Simulation summary

La2Ni4GaSi3 (P-4m2) by DFT-r2SCAN => density of electronic states g(E) within roughly 0.4 eV on either side of the Fermi level 0.664 states/eV per atom
Zr2Si (P4/nmm) by AM05 => density of electronic states g(E) within roughly 0.4 eV on either side of the Fermi level 0.720 states/eV per atom
SrCa7 (Fm-3m), Na_Sr, on 1 of 4 sublattice sites by r²SCAN-L => density of electronic states g(E) within roughly 0.4 eV on either side of the Fermi level 1.160 states/eV per atom
Mg2Pt9Ni (P4/mmm), Zn substituting for Mg, 1 in 8 by DFT-PBEsol => density of electronic states g(E) within roughly 0.4 eV on either side of the Fermi level 0.959 states/eV per atom
Hf3Zr2VN6 (P3m1), (0001) plane strained biaxially by +1% by DFT-HSE06 => density of electronic states g(E) within roughly 0.4 eV on either side of the Fermi level 0.287 states/eV per atom, energy relative to the unstrained structure 4.272 meV/atom, average in-plane normal stress (+ tensile, − compressive) 5.871 GPa
Rh2Pt4In7Sn (Pm), -0.8% uniaxial strain parallel to [100] by HSE12 => density of electronic states g(E) within roughly 0.4 eV on either side of the Fermi level 0.360 states/eV per atom
NiAl2O4 (I41/amd) by AM05+U (remark: doubtful: the cells may be in different spin or electronic states, so their differences needn't come from the stated change) => density of electronic states g(E) within roughly 0.4 eV on either side of the Fermi level 0.431 states/eV per atom
BaIr2As2 (I4/mmm) by DFT-r2SCAN => density of electronic states g(E) within roughly 0.4 eV on either side of the Fermi level 0.460 states/eV per atom